GaCuZr [P-6m2, No. 187]
functional: r2SCAN meta-GGA
bulk modulus K: 132 GPa

CaGeTe2 [Pm, No. 6]
functional: r2SCAN meta-GGA
shear elastic modulus: 18 GPa
E: 46 GPa

SnBi2S4 [R-3m, No. 166]
functional: r²SCAN+rVV10
second-order elastic constant C11: 94.6 GPa
second-order elastic constant C12: 27.9 GPa
second-order elastic constant C13: 22.6 GPa
second-order elastic constant C33: 42.1 GPa
second-order elastic constant C44: 21.3 GPa
second-order elastic constant C14: 10.6 GPa

Zn3Cd3S5Se [P3m1, No. 156]
functional: r2SCAN meta-GGA
lowest optical phonon frequency at Γ (imaginary shown as negative): 27.06 cm^-1
mean high-frequency relative permittivity: 5.636
n_avg (long-wavelength limit, mean over directions): 2.374

BiNiHf [F-43m, No. 216]
functional: r²SCAN+rVV10
theoretical energy gap: 0.00 eV

Mn2TaTi [Fm-3m, No. 225]
functional: DFT (PBEsol)
remark: the magnetic order is undecided
maximum local magnetic moment: 0.17 μ_B
Js: 0.05 T
spin polarization ratio at the Fermi energy (absolute value): 9 %
FM stabilisation energy against the most favourable competing order: 0.0 meV per magnetic atom

Ba4OF6 [P42/nmc, No. 137]
functional: r2SCAN meta-GGA
average on-site force constant of Ba: 112 N/m
average on-site force constant of O: 92 N/m
average on-site force constant of F: 53 N/m

SnPaBr6 [C2/m, No. 12]
functional: r²SCAN+rVV10
convex hull distance ΔE_hull: 30 meV atom⁻¹
E_coh: 3.74 eV atom⁻¹
D_calc: 4.84 g/cm3
ΔEf with SOC: -1.330 eV atom⁻¹